SrBi3Fe3TiO12 (space group R3) by r²SCAN+U -> hole mass (in the ab plane) 3.9 m_e, hole mass (along c) 13 m_e
KBaYSi₂O₇ (space group P2₁/c) by r2SCAN meta-GGA -> hole mass (along b) 2.1 m_e, hole mass (at 6° from a) 2.4 m_e, hole mass (at 6° from the normal to the ab plane) 6.4 m_e
C17H22N2O2 (space group P1) by r²SCAN+rVV10 -> hole mass (at 2° from a) 1.6 m_e, hole mass (at 5° from the normal to the ac plane) 6.2 m_e
h-BN-type ZnO by r2SCAN meta-GGA -> hole mass (in the ab plane) 2.9 m_e, hole mass (along c) 0.51 m_e; vs experimental value: ZnO (wurtzite, P63mc): hole mass 0.59 m_e (in the basal plane, B valence band), hole mass 0.59 m_e (along c, A valence band)
Ruddlesden-Popper Ba₂SnO₄ (space group I4/mmm) by r2SCAN meta-GGA -> hole mass (in the ab plane) 2.7 m_e, hole mass (along c) 1.7 m_e
NpOAt (space group P4/nmm) by r²SCAN+rVV10 -> hole mass (in the ab plane) 6.8 m_e
indium gallium sulfide InGaS₃ (space group C2/m) by r²SCAN+rVV10 -> hole mass (at 19° from a) 0.82 m_e, hole mass (at 19° from the normal to the ab plane) 4.2 m_e, hole mass (along b) 4.8 m_e
Ca₃(BO₃)As (space group P6₃/mmc) by r2SCAN meta-GGA -> hole mass (in the ab plane) 3.0 m_e, hole mass (along c) 1.5 m_e